Simulation summary

Y$_{4}$C (P$\bar{3}$m1) was studied in r2SCAN, where its ε$_{2}$^inter(0.5 eV) equals 26, its ε$_{2}$^inter(0.75 eV) equals 22, its ε$_{2}$^inter(1 eV) equals 14, its ε$_{2}$^inter(1.25 eV) equals 13, its ε$_{2}$^inter(1.5 eV) equals 13 and its ε$_{2}$^inter(2 eV) equals 15.
Within r2SCAN, β-USi2 (P6/mmm) is found to have an ε$_{2}$^inter(0.5 eV) of 83, an ε$_{2}$^inter(0.75 eV) of 61, an ε$_{2}$^inter(1 eV) of 50, an ε$_{2}$^inter(1.25 eV) of 37, an ε$_{2}$^inter(1.5 eV) of 31 and an ε$_{2}$^inter(2 eV) of 22.
Within r2SCAN, La$_{3}$Ni$_{2}$As$_{2}$N$_{3}$ (I4/mmm) is found to have an ε$_{2}$^inter(0.5 eV) of 4.1, an ε$_{2}$^inter(0.75 eV) of 9.4, an ε$_{2}$^inter(1 eV) of 7.9, an ε$_{2}$^inter(1.25 eV) of 6.6, an ε$_{2}$^inter(1.5 eV) of 4.3 and an ε$_{2}$^inter(2 eV) of 8.4.
Zr$_{6}$NbRh$_{5}$ (Immm) was studied in r2SCAN, where its ε$_{2}$^inter(3 eV) equals 14 and its ε$_{2}$^inter(5 eV) equals 12.
Within r²SCAN+rVV10, PdSbTe (P21/c) is found to have an ε$_{2}$^inter(3 eV) of 15 and an ε$_{2}$^inter(5 eV) of 5.8.
Sc$_{3}$PdAu$_{2}$ (P4/mmm) was studied in r2SCAN, where its ε$_{2}$^inter(3 eV) equals 6.5 and its ε$_{2}$^inter(5 eV) equals 10.
BaZn$_{2}$ (C2/m) was studied in r2SCAN, where its ε$_{2}$^inter(0.5 eV) equals 54, its ε$_{2}$^inter(0.75 eV) equals 48, its ε$_{2}$^inter(1 eV) equals 34, its ε$_{2}$^inter(1.25 eV) equals 25, its ε$_{2}$^inter(1.5 eV) equals 21 and its ε$_{2}$^inter(2 eV) equals 14.
HfTaMo (Imma) was studied in r2SCAN, where its ε$_{2}$^inter(0.5 eV) equals 56, its ε$_{2}$^inter(0.75 eV) equals 48, its ε$_{2}$^inter(1 eV) equals 40, its ε$_{2}$^inter(1.25 eV) equals 36, its ε$_{2}$^inter(1.5 eV) equals 29 and its ε$_{2}$^inter(2 eV) equals 32.
Ca$_{2}$Co$_{3}$Rh$_{2}$B$_{4}$ (Fmmm) was studied in r2SCAN, where its ε$_{2}$^inter(3 eV) equals 11 and its ε$_{2}$^inter(5 eV) equals 6.5.
Ca$_{2}$Ag$_{2}$Al (C2/m) was studied in r2SCAN, where its ε$_{2}$^inter(3 eV) equals 4.0 and its ε$_{2}$^inter(5 eV) equals 4.0.
Within r2SCAN, CaMg$_{5}$Au$_{6}$ (P2/m) is found to have an ε$_{2}$^inter(0.5 eV) of 82, an ε$_{2}$^inter(0.75 eV) of 56, an ε$_{2}$^inter(1 eV) of 47, an ε$_{2}$^inter(1.25 eV) of 28, an ε$_{2}$^inter(1.5 eV) of 21 and an ε$_{2}$^inter(2 eV) of 9.9.
Cu$_{3}$AsSe$_{2}$S$_{2}$ (C2) was studied in r2SCAN, where its ε$_{2}$^inter(3 eV) equals 9.6 and its ε$_{2}$^inter(5 eV) equals 5.4.
La$_{4}$RhIn$_{3}$ (P4/mmm) was studied in r2SCAN, where its ε$_{2}$^inter(3 eV) equals 12 and its ε$_{2}$^inter(5 eV) equals 7.4.
Y$_{2}$ScTe$_{3}$ (Immm) was studied in r²SCAN+rVV10, where its ε$_{2}$^inter(3 eV) equals 3.4 and its ε$_{2}$^inter(5 eV) equals 9.0.
La$_{2}$Ir$_{2}$Si$_{2}$C (C2/m) was studied in r2SCAN, where its ε$_{2}$^inter(3 eV) equals 12 and its ε$_{2}$^inter(5 eV) equals 9.1.
La$_{4}$BiTe$_{2}$Se (P2/m) was studied in r²SCAN+rVV10, where its ε$_{2}$^inter(0.5 eV) equals 44, its ε$_{2}$^inter(0.75 eV) equals 16, its ε$_{2}$^inter(1 eV) equals 5.6, its ε$_{2}$^inter(1.25 eV) equals 3.2, its ε$_{2}$^inter(1.5 eV) equals 2.7 and its ε$_{2}$^inter(2 eV) equals 4.2.